Simulation summary

r2SCAN-D4 predicts that Mn(difluoropyrazine)[Pt(CN)4] at +0.9% strain has a binding of SO2 of 63.3 kJ/mol, a binding of CO2 of 35.1 kJ/mol, a largest sphere that passes of 4.1 Å and an empty share of the volume of 53.4 %.